Simulation summary

r2SCAN gives alpha-yttrium sulfide fluoride a high-frequency relative permittivity of 5.34, an ionic dielectric constant of 10.2, a refractive index n of 2.31, an optical birefringence of 0.294, a below-bandgap Fresnel reflectance of 0.157 and a clamped-ion polarisability of 6.87 Å³ per formula unit.
PBEsol+DMFT gives ordered Mg0.5Cd0.5CoNiIn (P-4m2) (at 4 GPa) a long-time d-shell moment in the paramagnet (maximum over sites) of 0.442 μB, a largest instantaneous d-shell moment m_inst of 1.401 μB and a quasi-particle mass in units of the bare band mass of 1.728.
r2SCAN predicts that Na3CoO2 (P4_2/mnm) has an E_hull of 2 meV per atom, a cohesive energy E_c of 3.53 eV per atom and a crystal density of 2.65 g/cm^3.
HSE06 predicts that NaTlPuF6 (P-31c) has a calculated smallest valence-to-conduction band separation at the same k-point of 3.81 eV.